Simulation summary

r²SCAN run on Zr2ZnSb3 (P-4m2) finished: magnetic moment = 0.00 μB/formula unit
r²SCAN run on tetragonal Sc4Co3Ag (P4/mmm) finished: total magnetic moment = 0.00 μB/formula unit
r2SCAN+rVV10 run on hexagonal LiSr4BiTe3 (P6_3/mmc) finished: total spin moment per formula unit = 0.00 μB
r2SCAN+U run on CoMnFeO4 (Imma) finished: total spin moment per formula unit = 2.00 μB
r2SCAN+D4 run on rhombohedral LiRh2Bi6 (R-3) finished: total spin moment = 0.00 μB per formula unit
r²SCAN run on tetragonal Ba2S (P4/nmm) finished: total magnetic moment = 0.00 μB per formula unit
r²SCAN run on cubic LiMgPtSn (F-43m) finished: total magnetic moment per formula unit = 0.00 μB
HSE run on hexagonal WPN (P-6m2) finished: total magnetic moment = 0.00 μB/formula unit
r²SCAN run on cubic MgIr7 (Fm-3m) finished: magnetic moment per formula unit = 0.00 μB
r²SCAN run on monoclinic AlRhO3 (C2/m) finished: net magnetic moment = 0.00 μB per formula unit
r²SCAN run on tetragonal SrCrRhP2 (I-4m2) finished: magnetic moment = 0.00 μB per formula unit
r2SCAN+rVV10 run on orthorhombic Dy6HgSi2 (Immm) (remark: 4f moments left out) finished: magnetic moment = 0.00 μB per formula unit
r2SCAN+rVV10 run on trigonal Na2Sr2N (P-3m1) finished: magnetic moment = 0.00 μB/formula unit
r2SCAN+rVV10 run on orthorhombic Y3Co2Al3H (Amm2) finished: magnetic moment = 2.01 μB/formula unit
GGA-PBEsol run on tetragonal RuZn15Sn16Sb32 (P-4) finished: magnetic moment per formula unit = 0.00 μB
r²SCAN run on triclinic LiAlSnF8 (P-1) finished: magnetic moment per formula unit = 0.00 μB